Calculated properties

| Crystal | Space group | Case | Method | Result |
|---|---|---|---|---|
| In₃Al₃PSb₅ | P3m1 | Sb_In[0] (next to 4 Sb), supercell of 36 atoms | HSEsol | theoretical HOMO-LUMO gap 0.000 eV; net μ_spin per cell 0.000 μ_B; largest local spin magnetic moment μ_spin 0.000 μ_B |
| chalcopyrite CuAlSe2 | I-42d | (102) surface | r2SCAN+rVV10 | surface formation energy 0.67 J m-2 |